Computed values

Q: What does r²SCAN give for the calcium copper phosphide Ca₂CuP₂ in C2/m?
A: The interband absorption onset energy is 0.94 eV, the solar absorptance at zero transmittance is 64 %, the visible light transmission (VLT) through a 10 nm film is 37 %, the hyperbolic bandwidth is 0.00 eV and the average interband ε₂ between 800 and 2500 nm is 2.3.

Task: estimate the r2SCAN+rVV10 result for the magnesium thallium phosphide MgTlP in R3̄m.
Answer: interband absorption onset energy 1.56 eV, solar absorptance at zero transmittance 61 %, visible light transmission (VLT) through a 10 nm film 37 %, hyperbolic bandwidth 0.00 eV and average interband ε₂ between 800 and 2500 nm 0.27

Q: What does r²SCAN give for the calcium nickel carbide CaNiC₂ in Amm2?
A: The interband absorption onset energy is 0.87 eV, the solar absorptance at zero transmittance is 62 %, the visible light transmission (VLT) through a 10 nm film is 34 %, the hyperbolic bandwidth is 0.00 eV and the average interband ε₂ between 800 and 2500 nm is 3.1.